We ran r²SCAN on orthorhombic Mg8AuSn2 (space group No. 71) and found that its interband ε2 (0.5 eV) is 38, its interband ε2 (0.75 eV) is 36, its interband ε2 (1 eV) is 33, its interband ε2 (1.25 eV) is 33, its interband ε2 (1.5 eV) is 53 and its interband ε2 (2 eV) is 45.
We ran r²SCAN on hexagonal BaMgGa4 (space group No. 191) and found that its interband ε2 (3 eV) is 11 and its interband ε2 (5 eV) is 5.8.
We ran r²SCAN on CaMg2Au2Ga2 (space group R-3m) and found that its interband ε2 (3 eV) is 11 and its interband ε2 (5 eV) is 5.8.
When tetragonal CaRh2Al9 (space group No. 141) is calculated with r²SCAN, the interband ε2 (3 eV) is 16 and the interband ε2 (5 eV) is 9.2.
When cubic ZrIrCu4 (space group No. 216) is calculated with r²SCAN, the interband ε2 (0.5 eV) is 48, the interband ε2 (0.75 eV) is 43, the interband ε2 (1 eV) is 36, the interband ε2 (1.25 eV) is 46, the interband ε2 (1.5 eV) is 21 and the interband ε2 (2 eV) is 18.
When Sr2Pt2Bi3 (space group C2/m) is calculated with r2SCAN+rVV10, the interband ε2 (3 eV) is 11 and the interband ε2 (5 eV) is 6.9.
When cubic HfTiZn4 (space group No. 216) is calculated with r²SCAN, the interband ε2 (0.5 eV) is 78, the interband ε2 (0.75 eV) is 50, the interband ε2 (1 eV) is 35, the interband ε2 (1.25 eV) is 27, the interband ε2 (1.5 eV) is 28 and the interband ε2 (2 eV) is 19.
When tetragonal SrMg2Sn (space group No. 129) is calculated with r²SCAN, the interband ε2 (3 eV) is 11 and the interband ε2 (5 eV) is 4.2.
We ran r²SCAN on rhombohedral Hf2AuC (space group No. 166) and found that its interband ε2 (0.5 eV) is 28, its interband ε2 (0.75 eV) is 28, its interband ε2 (1 eV) is 29, its interband ε2 (1.25 eV) is 40, its interband ε2 (1.5 eV) is 27 and its interband ε2 (2 eV) is 13.
We ran r²SCAN on tetragonal Mg2Pt5Cu (space group No. 139) and found that its interband ε2 (3 eV) is 11 and its interband ε2 (5 eV) is 5.5.
We ran r²SCAN on trigonal Y3Pt2 (space group No. 164) and found that its interband ε2 (0.5 eV) is 39, its interband ε2 (0.75 eV) is 28, its interband ε2 (1 eV) is 22, its interband ε2 (1.25 eV) is 23, its interband ε2 (1.5 eV) is 22 and its interband ε2 (2 eV) is 12.
We ran r2SCAN+rVV10 on orthorhombic Ti2CBi (space group No. 59) and found that its interband ε2 (0.5 eV) is 29, its interband ε2 (0.75 eV) is 34, its interband ε2 (1 eV) is 29, its interband ε2 (1.25 eV) is 22, its interband ε2 (1.5 eV) is 20 and its interband ε2 (2 eV) is 16.
We ran r²SCAN on C40 NbSi2 (space group P6222) and found that its interband ε2 (3 eV) is 21 and its interband ε2 (5 eV) is 19.
We ran r²SCAN on CaPt4Bi (space group F-43m) and found that its interband ε2 (3 eV) is 15 and its interband ε2 (5 eV) is 8.2.
When hollandite-type RbCr4O8 is calculated with r2SCAN+U, the interband ε2 (0.5 eV) is 10, the interband ε2 (0.75 eV) is 9.7, the interband ε2 (1 eV) is 13, the interband ε2 (1.25 eV) is 8.4, the interband ε2 (1.5 eV) is 5.7 and the interband ε2 (2 eV) is 0.96.
When Sr2Cu5Zn4 (space group Fmmm) is calculated with r²SCAN, the interband ε2 (0.5 eV) is 120, the interband ε2 (0.75 eV) is 72, the interband ε2 (1 eV) is 44, the interband ε2 (1.25 eV) is 23, the interband ε2 (1.5 eV) is 15 and the interband ε2 (2 eV) is 9.8.
When Mg6Pt2Ga (space group Immm) is calculated with r²SCAN, the interband ε2 (3 eV) is 6.8 and the interband ε2 (5 eV) is 3.3.
When orthorhombic Cu3Zn2Al8 (space group No. 65) is calculated with r²SCAN, the interband ε2 (0.5 eV) is 79, the interband ε2 (0.75 eV) is 43, the interband ε2 (1 eV) is 37, the interband ε2 (1.25 eV) is 23, the interband ε2 (1.5 eV) is 27 and the interband ε2 (2 eV) is 45.
When monoclinic La4CTe2S (space group No. 10) is calculated with r2SCAN+rVV10, the interband ε2 (3 eV) is 5.1 and the interband ε2 (5 eV) is 8.2.
We ran r²SCAN on monoclinic Mg8Pd2Au (space group No. 12) and found that its interband ε2 (0.5 eV) is 105, its interband ε2 (0.75 eV) is 61, its interband ε2 (1 eV) is 35, its interband ε2 (1.25 eV) is 22, its interband ε2 (1.5 eV) is 18 and its interband ε2 (2 eV) is 13.
We ran r²SCAN on tetragonal Mg5Si3 (space group No. 140) and found that its interband ε2 (3 eV) is 26 and its interband ε2 (5 eV) is 4.6.
When Au3In2Si (space group Cmcm) is calculated with r²SCAN, the interband ε2 (0.5 eV) is 124, the interband ε2 (0.75 eV) is 71, the interband ε2 (1 eV) is 47, the interband ε2 (1.25 eV) is 39, the interband ε2 (1.5 eV) is 34 and the interband ε2 (2 eV) is 24.
When rhombohedral NaCu4As2 (space group No. 166) is calculated with r²SCAN, the interband ε2 (0.5 eV) is 16, the interband ε2 (0.75 eV) is 13, the interband ε2 (1 eV) is 6.4, the interband ε2 (1.25 eV) is 3.5, the interband ε2 (1.5 eV) is 2.2 and the interband ε2 (2 eV) is 8.5.
We ran r²SCAN on orthorhombic Sr2NiAgSn4 (space group No. 38) and found that its interband ε2 (0.5 eV) is 53, its interband ε2 (0.75 eV) is 26, its interband ε2 (1 eV) is 17, its interband ε2 (1.25 eV) is 15, its interband ε2 (1.5 eV) is 15 and its interband ε2 (2 eV) is 13.
When orthorhombic CaIrGa2Al2 (space group No. 51) is calculated with r²SCAN, the interband ε2 (0.5 eV) is 27, the interband ε2 (0.75 eV) is 16, the interband ε2 (1 eV) is 14, the interband ε2 (1.25 eV) is 14, the interband ε2 (1.5 eV) is 15 and the interband ε2 (2 eV) is 29.
We ran r²SCAN on tetragonal FePd6In (space group No. 123) and found that its interband ε2 (3 eV) is 11 and its interband ε2 (5 eV) is 5.2.
When orthorhombic Y3RuZn (space group No. 69) is calculated with r²SCAN, the interband ε2 (3 eV) is 13 and the interband ε2 (5 eV) is 6.2.
We ran r²SCAN on SrEuZrTiO6 (space group F-43m) and found that its interband ε2 (0.5 eV) is 4.4, its interband ε2 (0.75 eV) is 4.6, its interband ε2 (1 eV) is 2.8, its interband ε2 (1.25 eV) is 1.5, its interband ε2 (1.5 eV) is 0.47 and its interband ε2 (2 eV) is 0.00.
We ran r²SCAN on MgCo2B6 (space group Immm) and found that its interband ε2 (0.5 eV) is 17, its interband ε2 (0.75 eV) is 16, its interband ε2 (1 eV) is 31, its interband ε2 (1.25 eV) is 31, its interband ε2 (1.5 eV) is 23 and its interband ε2 (2 eV) is 20.
When tetragonal HfVRh6 (space group No. 123) is calculated with r²SCAN, the interband ε2 (0.5 eV) is 54, the interband ε2 (0.75 eV) is 47, the interband ε2 (1 eV) is 57, the interband ε2 (1.25 eV) is 57, the interband ε2 (1.5 eV) is 67 and the interband ε2 (2 eV) is 41.
When orthorhombic MgPdRh2O6 (space group No. 65) is calculated with r²SCAN, the interband ε2 (0.5 eV) is 19, the interband ε2 (0.75 eV) is 12, the interband ε2 (1 eV) is 4.8, the interband ε2 (1.25 eV) is 3.8, the interband ε2 (1.5 eV) is 3.2 and the interband ε2 (2 eV) is 2.8.
We ran r²SCAN on tetragonal Pd9AuZn2 (space group No. 123) and found that its interband ε2 (3 eV) is 9.1 and its interband ε2 (5 eV) is 5.3.